Calculated properties

CuPO4 (space group P21/c) | hybrid DFT (HSE06) | calculated band gap: 1.66 eV